Calculated properties

1. P63/mmc InSe(0001) on P63/mmc YSF(0001): r2SCAN+rVV10 work of separation 0.34 J m⁻², shortest interatomic distance across the interface 3.12 Å, dipole-induced potential shift at the interface -0.64 eV
2. KMgF3(100) (Pm-3m)/AlGaAs2(100) (P-4m2) [zincblende (110)] interface, fit 4: r2SCAN+rVV10 work of separation 0.470 J m⁻², shortest interatomic distance across the interface 1.88 Å, dipole-induced potential shift at the interface -0.802 eV
3. TiO2(100) (P4_2/mnm)/ZnF2(101) (P4_2/mnm) interface: r2SCAN+rVV10 work of separation 1.70 J m⁻², shortest interatomic distance across the interface 1.99 Å, dipole-induced potential shift at the interface 0.395 eV
4. Sm2O2Te(103) (I4/mmm)/BaTiO3(210) (P4mm) interface: r2SCAN+rVV10 work of separation 1.82 J m⁻², shortest interatomic distance across the interface 1.96 Å, dipole-induced potential shift at the interface 0.36 eV
5. Si3N4(10-10) (P31c)/NaLuS2(10-14) (R-3m) interface: r2SCAN+rVV10 work of separation 1.27 J m⁻², shortest interatomic distance across the interface 2.13 Å, dipole-induced potential shift at the interface 0.497 eV
6. ZrPtGe(001) (Pnma)/Y2SiO5(10-1) (C2/c) interface: r2SCAN+rVV10 (remark: this method failed a lab check: work of separation) work of separation 1.17 J m⁻²
7. NdZn(110) (Pm-3m)/TiC(100) (Fm-3m) interface: r2SCAN+rVV10 work of separation 2.44 J m⁻², shortest interatomic distance across the interface 2.05 Å, Φ(NdZn) − Φ(TiC) -1.27 eV
8. ZnSnF6(01-12) (R-3)/LiB3O5(210) (Pna2_1) interface: r2SCAN+rVV10 work of separation 0.566 J m⁻², shortest interatomic distance across the interface 1.53 Å, dipole-induced potential shift at the interface 0.659 eV
9. Fm-3m Au(100) on R-3m AgScO2(01-12), fit 3: r2SCAN+rVV10 (remark: this method failed a lab check: work of separation) work of separation 1.07 J m⁻²
10. I41md NbP(101) on C2/m BaBiO3(10-1): r2SCAN+rVV10 (remark: this method failed a lab check: work of separation) work of separation 3.21 J m⁻²
11. BaAl2Te4(100) (P4/nbm)/CdSe(10-10) (P6_3mc) interface: r2SCAN+rVV10 work of separation 0.29 J m⁻², shortest interatomic distance across the interface 2.95 Å, dipole-induced potential shift at the interface -0.33 eV
12. R-3m CuInO2(01-12) on R-3 ZnPdF6(12-32): r2SCAN+rVV10 work of separation 1.14 J m⁻², shortest interatomic distance across the interface 1.94 Å, dipole-induced potential shift at the interface -3.13 eV
13. Yb(100) (Fm-3m)/Pd(100) (Fm-3m) interface: r2SCAN+rVV10 work of separation 3.72 J m⁻², shortest interatomic distance across the interface 2.75 Å, Φ(Yb) − Φ(Pd) -2.48 eV
14. Pm-3m NiAl(110) on Cmcm ZrSi2(021): r2SCAN+rVV10 work of separation 2.82 J m⁻², shortest interatomic distance across the interface 2.14 Å, Φ(NiAl) − Φ(ZrSi2) -0.00127 eV
15. B-terminated Mo2B(001) (CuAl2 structure)–Cd(0001) interface: r2SCAN+rVV10 work of separation 1.96 J m⁻², Young–Dupré contact angle 0 degrees, interface spacing 1.79 Å
16. Fm-3m CdF2(111) on Fm-3m Cs2SnCl6(111): r2SCAN+rVV10 work of separation 0.356 J m⁻², shortest interatomic distance across the interface 3.17 Å, dipole-induced potential shift at the interface 0.974 eV